Q: What does TM give for Au2RhTa (P4/mmm, tetragonal)?
A: The unit-cell volume (Z = 1) is 64.75 Å³.

Q: What does DFT (PBEsol) give for CdTi (P4/nmm, tetragonal)?
A: The unit-cell volume is 72.93 Å³ and the number of atoms in the cell is 4.

Q: What does PET-OMat-S (machine-learned potential) give for PtRuW2 (P4/mmm, tetragonal)?
A: The unit-cell volume is 60.86 Å³ and the number of formula units Z is 1.

Task: estimate the PET-OMat-S (machine-learned potential) result for Co6Ge3Si3Ti (P3m1, trigonal).
Answer: unit-cell volume (Z = 1) 160.7 Å³ and volume per atom 12.36 Å³

Task: estimate the r2SCAN meta-GGA result for B4GeO7 (Pmn2_1, orthorhombic).
Answer: unit-cell volume (24 atoms) 198.5 Å³

Q: What does r2SCAN+rVV10 give for Ba2I2Se (R-3m, rhombohedral)?
A: The unit-cell volume (hexagonal axes) is 664.1 Å³ and the number of formula units Z is 3.

Q: What does WC give for wurtzite AlSb (P6_3mc, hexagonal)?
A: The unit-cell volume is 116.3 Å³ and the number of atoms in the cell is 4.

Q: What does PET-MAD-S 1.6 (machine-learned potential) give for Hf3S3Sb2 (P-62m, hexagonal)?
A: The unit-cell volume (Z = 1) is 186.3 Å³.

Q: What does DFT (PBEsol) give for O6Si2V (C2/c, monoclinic)?
A: The unit-cell volume (Z = 4) is 409.8 Å³ and the volume per atom is 11.38 Å³.

Q: What does DFT (PBEsol) give for GeInTe2 (Fd-3m, cubic)?
A: The unit-cell volume (Z = 16) is 1748 Å³.

Q: What does r2SCAN meta-GGA give for INaO3 (Pnma, orthorhombic)?
A: The unit-cell volume (20 atoms) is 295.6 Å³.

Task: estimate the r2SCAN+rVV10 result for CsScSe5U (Cmcm, orthorhombic).
Answer: unit-cell volume (32 atoms) 918.4 Å³ and volume per atom 28.70 Å³